Compound, Symmetry, Method, Remark, Result
tetragonal ordered MnIn₀.₅Ga₀.₅, "P4/mmm, no. 123", PET-OMat-S (machine-learned potential), -, cell volume 61.48 Å³; number of atoms in the cell 4
cubic ordered AgBr₀.₂₅Cl₀.₇₅, "Pm-3m, no. 221", DFT-PBEsol, -, cell volume 167.7 Å³; number of atoms in the cell 8
orthorhombic LuZn₃, "Cmcm, no. 63", DFT-r2SCAN, -, cell volume (16 atoms) 279.4 Å³; volume per atom 17.46 Å³
hexagonal Sr₂Pt₃Zn₆, "P-62m, no. 189", DFT-r2SCAN, -, cell volume (Z = 1) 216.3 Å³
orthorhombic Au₃Sn₂, "Fdd2, no. 43", DFT-r2SCAN, -, cell volume 846.5 Å³; number of formula units Z 8
tetragonal PF₄I, "P4/nmm, no. 129", PET-MAD-S 1.6 (machine-learned potential), -, cell volume 246.7 Å³; number of formula units Z 2
Lu(OH)2Cl, P21/m, DFT-PBE, -, cell volume (Z = 2) 143.3 Å³
rhombohedral TlGa₃AlP₅, "R3m, no. 160", PET-MAD-S 1.6+D3(BJ) (machine-learned potential), -, cell volume (hexagonal axes) 640.3 Å³; number of atoms in the cell 30
orthorhombic Pt₄PdNi, "Cmmm, no. 65", DFT-r2SCAN, -, cell volume 179.3 Å³; number of formula units Z 2; volume per atom 14.94 Å³
monoclinic Ni₃SiB, "C2/m, no. 12", DFT-r2SCAN, -, cell volume 196.2 Å³; number of atoms in the cell 20
monoclinic ordered Mg₀.₅Cd₀.₅MnO₂, "Pm, no. 6", MACE-MPA-0 (machine-learned potential), -, cell volume 114.6 Å³; number of atoms in the cell 8
hexagonal Ni₂PdCuIn₂, "P-6m2, no. 187", PET-OMat-S (machine-learned potential), -, cell volume 92.24 Å³; number of atoms in the cell 6; volume per atom 15.37 Å³
cubic MgGa₃, "Pm-3m, no. 221", DFT-r2SCAN, -, cell volume 71.29 Å³; number of formula units Z 1; volume per atom 17.82 Å³
tetragonal ordered TiGa₀.₅Al₀.₅, "P4/mmm, no. 123", DFT-r2SCAN, -, cell volume (4 atoms) 62.84 Å³
orthorhombic IrCuAl₂, "Cmme, no. 67", DFT-PBEsol, -, cell volume 212.1 Å³; number of atoms in the cell 16
trigonal SrRh₂O₆, "P-31m, no. 162", DFT-r2SCAN, -, cell volume 124.7 Å³; number of formula units Z 1
triclinic C₁₇H₁₄NOP, "P-1, no. 2", r2SCAN+rVV10, -, cell volume 674.6 Å³; number of atoms in the cell 68
triclinic Ca₂Ga₄Se₅S₃, "P1, no. 1", DFT-r2SCAN, -, cell volume 339.8 Å³; number of formula units Z 1
tetragonal TaAgPtZn, "I-4m2, no. 119", vdW-DF, -, cell volume (Z = 2) 135.3 Å³
rhombohedral ZnNiAl₄O₈, "R3m, no. 160", DFT-r2SCAN, -, cell volume (hexagonal axes) 393.1 Å³; number of formula units Z 3
tetragonal Sc₂BAlN₄, "P4/mmm, no. 123", DFT-PBE, -, cell volume 78.34 Å³; number of formula units Z 1
tetragonal LaRhPdP₂, "P4/nmm, no. 129", DFT-PBEsol, -, cell volume (Z = 2) 169.3 Å³
WC-type tungsten mononitride, -, CHGNet 0.3.0 (machine-learned potential), -, cell volume 20.80 Å³; number of atoms in the cell 2
tetragonal LaTiPt₆, "P4/mmm, no. 123", DFT-r2SCAN, -, cell volume (8 atoms) 135.0 Å³; volume per atom 16.87 Å³
orthorhombic RuPtNiSi₆, "Imm2, no. 44", RPBE, -, cell volume (Z = 2) 274.0 Å³
ZrFe4Co6Pd, P4/mmm, DFT-PBE, -, cell volume (12 atoms) 149.5 Å³
orthorhombic CdSnSbAs, "I2₁2₁2₁, no. 24", r2SCAN+rVV10, -, cell volume (16 atoms) 497.4 Å³
monoclinic YLu₂F₃Br₆, "C2/m, no. 12", r2SCAN+D3(BJ), -, cell volume 665.2 Å³; number of formula units Z 2; volume per atom 27.72 Å³
tetragonal K₂TlTe₆, "I4/mmm, no. 139", r2SCAN+rVV10, -, cell volume (18 atoms) 665.8 Å³
tetragonal MnNi₃, "I4/mmm, no. 139", DFT-r2SCAN, doubtful, cell volume (16 atoms) 179.3 Å³
orthorhombic Li₂AuTaSe₂S₂, "Fmm2, no. 42", DFT-PBEsol, -, cell volume (Z = 4) 727.8 Å³; volume per atom 22.74 Å³
tetragonal YRuIrSi₂, "I-4m2, no. 119", PET-OMat-S (machine-learned potential), -, cell volume (Z = 2) 166.6 Å³; volume per atom 16.66 Å³